Computed values

PdK4P2S8 (space group P-1, No. 2), holes by HSE06 + SOC -> Seebeck coefficient (1e+18 cm⁻³ doping, 900 K) 790 uV/K, Seebeck coefficient (1e+19 cm⁻³ doping, 900 K) 592 uV/K, Seebeck coefficient (1e+20 cm⁻³ doping, 900 K) 394 uV/K, Seebeck coefficient (1e+21 cm⁻³ doping, 900 K) 199 uV/K
Rb2S3 (space group Cmc2_1, No. 36), electrons as charge carriers by r2SCAN + SOC -> Seebeck coefficient (1e+18 cm⁻³ doping, 900 K) -632 uV/K, Seebeck coefficient (1e+19 cm⁻³ doping, 900 K) -434 uV/K, Seebeck coefficient (1e+20 cm⁻³ doping, 900 K) -242 uV/K, Seebeck coefficient (1e+21 cm⁻³ doping, 900 K) -78 uV/K